DFT results

r2SCAN run on OsPS (space group P21/c, #14) finished: atomization energy per atom with SOC = 5.25 eV per atom
r2SCAN+rVV10 run on Tl2UO2S2 (space group C2/m, #12) finished: in-plane conduction-band effective mass = 5.0 m₀, electron effective mass for density of states calculations = 15 m₀, CB effective density of states at 300 K = 1.5e+21 cm^-3, energy separation to the next conduction band = 0.00 eV, hole mass = 0.62 m₀, in-plane hole mass = 0.43 m₀
dielectric-dependent PBE0 run on amorphous Pr0.7La0.3O0.91N0.39 on GaN (remark: a learned potential made the glass; 4f levels left out) finished: computed energy gap of the insulator = 2.832 eV
HSE06 run on Sr2NiSi3 (space group Pmm2, #25) finished: formation enthalpy = -0.49 eV per atom
PBEsol run on La2S3 (space group Fddd) finished: computed band-gap energy = 2.13 eV [experiment: La2S3 (phase not stated): band gap 3.0 eV]
r2SCAN+rVV10 run on C20H26N10O14 (space group P-1, #2) finished: H–N nearest-neighbor distance = 1.02 Å, C–H nearest-neighbor distance = 1.08 Å, O–N nearest-neighbor distance = 1.22 Å, C–O nearest-neighbor distance = 1.24 Å, NN C–C separation = 1.37 Å
r2SCAN+rVV10 run on Rb3In2Bi3 (space group Cmcm) finished: In–Bi nearest-neighbor distance = 3.02 Å, Rb–Bi nearest-neighbor distance = 3.49 Å
HSE06 run on ZnV2O2F8 (space group P-1, #2) finished: computed smallest direct gap = 5.36 eV, computed Eg (with SOC) = 5.33 eV